DFT results

* B1 strontium telluride, (110)-plane biaxial strain: +1.2%: PBE average volume per atom 38.6 A^3/atom
* AlIn₂N₃ [#119], +3.6% uniaxial deformation along [001], cell otherwise fixed: PET-OMat-S (machine-learned potential) E(ε) − E(0) 10.63 meV per atom, tension-positive uniaxial stress 6.682 GPa
* Al₅InN₆ [#156], under 20 GPa pressure: HSE06@PBE calculated band-gap energy 2.81 eV
* HLuOS [#129]: HSE06 calculated band-gap energy 4.03 eV